Computed values

[r²SCAN] SrPt2Cd4 (space group P42/mnm): shortest Pt–Cd bond length = 2.77 Å, shortest Sr–Pt bond length = 3.29 Å
[r2SCAN+rVV10] Cs3PaNp2Te6 (space group C2/m): shortest Pa–Te bond length = 3.15 Å, shortest Np–Te bond length = 3.18 Å, shortest Cs–Te bond length = 3.77 Å